Calculated properties

MgSrB2O5 in P21/c, no. 14, lithium dopant on a strontium site, in the growth that favours it most by r2SCAN with HSE06 band edges (remark: further charges may be stable) -> formation energy E_f of the defect with charge 0 for a Fermi level at the top of the valence band 2.05 eV, formation energy E_f of the defect with charge -1 for a Fermi level at the top of the valence band 4.00 eV
Pd7Ti2 in C2/m, no. 12, on the lattice of Ti2Ni7 by PBEsol -> density of states N(E) averaged over approximately EF ± 0.2 eV 0.686 states/eV per atom
VMn3Se8 in R-3m, no. 166 by r2SCAN+rVV10 -> absolute value of the nuclear quadrupole coupling constant of vanadium 3.05 MHz, highest NQR transition frequency for V 0.654 MHz
C15H17N3OS in P-1, no. 2 by HSE06 -> computed min. direct gap 3.40 eV, computed fundamental gap including spin–orbit effects 3.39 eV
Nb3ZrO6 in R-3, no. 148 by HSE06 + SOC -> intrinsic thermopower at 900 K with a scattering rate proportional to the density of states 623 μV/K
In2Sr3F12 in P4/mbm, no. 127 by r2SCAN -> elastic constant C11 114 GPa, elastic constant C12 45.0 GPa, elastic constant C13 51.7 GPa, elastic constant C33 148 GPa, elastic constant C44 11.0 GPa, elastic constant C66 34.8 GPa
shandite-type Pb2Rh3Se2 by r2SCAN -> interband contribution to ε2 at 3 eV 17, interband contribution to ε2 at 5 eV 8.0
C18H18Cl2F4N2Pd in P-1, no. 2 by r2SCAN+rVV10 -> E(VB) − E(VB−1) 0.01 eV
Y4CTe2S in P2/m, no. 10 by r2SCAN -> R at λ = 450 nm 26 %, R at λ = 550 nm 30 %, R at λ = 633 nm 32 %, R at λ = 650 nm 32 %
BiNO6Se in C2/c, no. 15 by HSE06 -> computed energy band gap of an isolated layer 5.01 eV
Al2Os3Si3 in P-1, no. 2 by r2SCAN -> effective mass of electrons 0.89 m₀
Ca3NCl3 in P21/m, no. 11 by HSE06 -> computed min. direct gap 3.76 eV, computed fundamental gap including spin–orbit effects 3.76 eV
TaHfKRbON3 in R3m, no. 160 by HSE06 -> computed Eg 2.34 eV
TlTaP2O8 in P-3m1, no. 164 by r2SCAN -> n-type DOS effective mass 2.4 m₀, 300 K effective density of conduction-band states NC 9.3e+19 cm^-3, energy difference between the first and second conduction bands 0.26 eV, mh* 4.8 m₀, hole DOS mass mdh 12 m₀, valence band effective density of states Nv at room temperature 1e+21 cm^-3
FeCaOSe in Pnma, no. 62 by r2SCAN -> formation enthalpy -1.83 eV/atom
Gd2Mg3Ni2 in Cmmm by r2SCAN -> formation enthalpy -0.21 eV/atom
C10H12CuN6S2 in P21/c by r2SCAN+rVV10 -> number of 3d electrons per copper atom in filled states 9.2, centroid of the occupied Cu 3d PDOS (E_VBM = 0) -2.55 eV, number of 2p electrons per carbon atom in filled states 2.7, centroid of the occupied C 2p PDOS (E_VBM = 0) -5.23 eV, number of 2p electrons per nitrogen atom in filled states 3.5, centroid of the occupied N 2p PDOS (E_VBM = 0) -4.74 eV
V2CoTe6 in C2/m, no. 12 by r2SCAN+rVV10 -> mean atoms-in-molecules (AIM) basin volume for Co 12.0 Å^3, mean atoms-in-molecules (AIM) basin volume for V 11.4 Å^3, mean atoms-in-molecules (AIM) basin volume for Te 31.7 Å^3
Cu2CePbCl8 in P-1, no. 2 by r2SCAN+rVV10 -> magnetic moment on the cerium atom 0.71 μ_B, magnetic moment on the copper atom -0.25 μ_B
BeHgTe2 in I-42d, no. 122, (110) face by r2SCAN+rVV10 -> surface semi-local DFT electron affinity (EA) 3.80 eV, surface semilocal IP 5.19 eV
Ba4O3 in R-3m by r2SCAN+rVV10 -> sliding energy barrier 0.67 meV/Å^2, interlayer slip barrier (harder-to-shear interface if there are two) 0.67 meV/Å^2
TiNb2Zn in P4/mmm by r2SCAN -> Re εr at 633 nm wavelength -0.26, absorptive part ε2 of the complex permittivity for 633 nm light 25
Ca2Sb2S5 in P21/c, no. 14, (10-1) face, terminated by Sb2S over S, from the bulk band edges by HSE06 -> surface EA 3.55 eV
Bi4Zr4ZnMg3 in I4mm, no. 107 by PBEsol -> isotropic aggregate VP 3.695 km s⁻¹, speed of sound (shear waves, polycrystal) 2.020 km s⁻¹, Debye temperature ΘD from the average sound velocity 234.2 K